BeHgCdTe3 (Imm2); SevenNet-0 (machine-learned potential); volume of the conventional unit cell (Z = 2) 374.7 Å³
RbNa7Co2O6 (C2/m); PBE+U; cell volume V 520.3 Å³; number of formula units Z 2
Nb4Si3GeS4 (I-42m); r²SCAN+rVV10; conventional cell volume 375.6 Å³; number of formula units Z 2
CaVS2 (R-3m); DFT-r2SCAN; unit-cell volume (hexagonal axes) 229.1 Å³; number of atoms in the cell 12; volume per atom 19.09 Å³
double perovskite Cs2KBiBr6; PET-MAD-S 1.6+D3(BJ) (machine-learned potential); volume of the conventional unit cell 1633 Å³; number of atoms in the cell 40
Bi2GeTe4 (R-3m); optB88-vdW; unit cell volume (hexagonal axes, 21 atoms) 699.3 Å³; volume per atom 33.30 Å³
Pb5Bi2S8 (P-3m1); r²SCAN+rVV10; cell volume 392.2 Å³; number of formula units Z 1
Al2PAs (Pmn2_1); DFT-PBEsol; unit-cell volume (8 atoms) 173.2 Å³; volume per atom 21.65 Å³
Nb2Se5 (Fdd2); DFT-r2SCAN (remark: doubtful: this method may have relaxed the cell to another structure than the given one); unit-cell volume (Z = 8) 1995 Å³; volume per atom 35.62 Å³
Y2ScIrAl3Sn2 (Amm2); DFT-PBEsol; unit cell volume 369.8 Å³; number of formula units Z 2
SnTe3 (P4/nmm); DFT-PBEsol; unit cell volume (8 atoms) 247.6 Å³
Au2HgGeTe4 (I-42m); DFT (LDA); unit cell volume 480.1 Å³; number of formula units Z 2; volume per atom 30.00 Å³